Calculated properties

B8 barium monoxide by PET-OMat-S+D3(BJ) (machine-learned potential) => unit cell volume (Z = 2) 83.61 Å³
monoclinic Cs3Bi2 (space group No. 15) by MACE-MPA-0 (machine-learned potential) => unit cell volume 1070 Å³, number of formula units Z 4
trigonal Ga4N3As (space group No. 156) by GFN1-xTB (tight binding) => unit cell volume (Z = 1) 125.2 Å³, volume per atom 15.65 Å³
orthorhombic Cd2YPt (space group No. 63) by r²SCAN+SOC => unit cell volume 346.8 Å³, number of atoms in the cell 16
triclinic Ag16Hg7Sn8WSe32 (space group No. 1) by r²SCAN+rVV10 => unit cell volume 1752 Å³, number of atoms in the cell 64
monoclinic Ag2Na3H5 (space group No. 12) by BEEF-vdW => unit cell volume 351.4 Å³, number of atoms in the cell 20, volume per atom 17.57 Å³
Mg2GaSbN4 (space group Pmc21) by optPBE-vdW => unit cell volume 214.2 Å³, number of formula units Z 2, volume per atom 13.39 Å³
monoclinic PdPtTe2 (space group No. 11) by PET-OMat-S (machine-learned potential) => unit cell volume 190.1 Å³, number of formula units Z 2, volume per atom 23.76 Å³
BeZn3Te4 (space group R3m) by DFT-PBEsol => unit cell volume (hexagonal axes, Z = 3) 634.5 Å³, volume per atom 26.44 Å³
tetragonal Rb4NaInLi2Te4 (space group No. 121) by DFT-r2SCAN => unit cell volume 884.3 Å³, number of formula units Z 2, volume per atom 36.85 Å³
tetragonal YTaAs (space group No. 139) by DFT-HSE06 => unit cell volume (12 atoms) 243.2 Å³
rhombohedral CsCuF2 (space group No. 166) by PET-MAD-S 1.6 (machine-learned potential) => unit cell volume (hexagonal axes) 204.1 Å³, number of atoms in the cell 12
hexagonal InSnSb (space group No. 186) by HSEsol+SOC => unit cell volume 170.7 Å³, number of atoms in the cell 6
monoclinic ordered In0.2Ga0.8P0.2As0.8 (space group No. 8) by PBEsol0 => unit cell volume (20 atoms) 454.2 Å³
rhombohedral PbSi5N8 (space group No. 166) by GFN1-xTB (tight binding) => unit cell volume (hexagonal axes, Z = 3) 409.6 Å³
rhombohedral GaSc2InO6 (space group No. 146) by DFT-PBEsol => unit cell volume (hexagonal axes) 342.9 Å³, number of formula units Z 3